| compound | space group | functional | remark | result |
|---|---|---|---|---|
| TcAl$_2$ | I4/mmm, No. 139 | r2SCAN | - | unit cell volume (Z = 2) 85.86 Å³; volume per atom 14.31 Å³ |
| InSiTe3 | P-31m | rVV10 | - | unit cell volume (10 atoms) 322.1 Å³; volume per atom 32.21 Å³ |
| CaYPt$_2$ | Amm2, No. 38 | BLYP | - | unit cell volume 190.5 Å³; number of formula units Z 2; volume per atom 23.81 Å³ |
| LaGaF$_6$ | R$\bar{3}$, No. 148 | SevenNet-l3i5 (machine-learned potential) | doubtful | unit cell volume (hexagonal axes, Z = 3) 461.0 Å³ |
| Cs2AgInCl6 double perovskite | Fm-3m | PET-OMAD-S (machine-learned potential) | - | unit cell volume (Z = 4) 1119 Å³ |
| W3VC2N2 | R-3m | PBEsol | - | unit cell volume (hexagonal axes) 234.3 Å³; number of formula units Z 3; volume per atom 9.763 Å³ |
| LiMgAlO$_3$ | Imm2, No. 44 | LDA | - | unit cell volume (12 atoms) 97.41 Å³; volume per atom 8.117 Å³ |
| K6Na3MnBi4 | P63/mmc | PBE | - | unit cell volume (28 atoms) 1032 Å³ |